Computed values

Within DFT-r2SCAN, Cu6Fe2SnS8 (copper iron tin sulfide) in #115 is found to have a phonon contribution to the entropy (T = 50 K) of 60 J/(mol K), a phonon contribution to the entropy (T = 100 K) of 178 J/(mol K), a phonon contribution to the entropy (T = 200 K) of 381 J/(mol K), a phonon contribution to the entropy (T = 298 K) of 529 J/(mol K), a phonon contribution to the entropy (T = 600 K) of 811 J/(mol K) and a phonon contribution to the entropy (T = 1000 K) of 1023 J/(mol K). Zn2WO4 (zinc tungsten oxide) in #15 was studied in r²SCAN+U, where its phonon contribution to the entropy (T = 50 K) equals 18.2 J/(mol K), its phonon contribution to the entropy (T = 100 K) equals 54.6 J/(mol K), its phonon contribution to the entropy (T = 200 K) equals 119.0 J/(mol K), its phonon contribution to the entropy (T = 298 K) equals 169.4 J/(mol K), its phonon contribution to the entropy (T = 600 K) equals 275.1 J/(mol K) and its phonon contribution to the entropy (T = 1000 K) equals 360.5 J/(mol K).